Computed values

PBE+D3(BJ) gives B1 magnesium oxide a unit cell volume (8 atoms) of 74.48 Å³.
DFT (LDA) predicts that ordered Ga0.5Al0.5P (P-4m2) has a unit cell volume of 80.07 Å³ and a number of atoms in the cell of 4.
DFT-r2SCAN gives Al3 Lu3 O12 Sc2 (Ia-3d) a unit cell volume of 1824 Å³ and a number of formula units Z of 8.
HISS+SOC predicts that Cd1 Cl6 Rh1 Tl1 (P312) has a unit cell volume (9 atoms) of 258.8 Å³.
PBE0 gives F10 Pb3 Zr1 (Cmcm) a unit cell volume (Z = 4) of 822.6 Å³.
DFT-HSE06 predicts that Bi1 Cl1 O3 Ti1 (Pnma) has a unit cell volume (Z = 4) of 387.8 Å³.
DFT-r2SCAN gives barium pyrosulfate (P-1) a unit cell volume (Z = 2) of 370.0 Å³ and a volume per atom of 18.50 Å³.
PET-OMAD-S (machine-learned potential) predicts that hexagonal close-packed lead has a unit cell volume (2 atoms) of 59.99 Å³.